[r2SCAN meta-GGA] TiVRhAl in F-43m, no. 216: B/G = 1.61, longitudinal acoustic velocity = 6.95 km/s, transverse speed of sound = 4.05 km/s, Debye velocity = 4.49 km/s, Debye temperature (ΘD) = 548 K, theoretical minimum κL = 1.4 W/m-K